First-principles data

[HSE06+D3] Bi2In4S9 (P2_1/m): unit-cell volume = 672.0 Å³, number of formula units Z = 2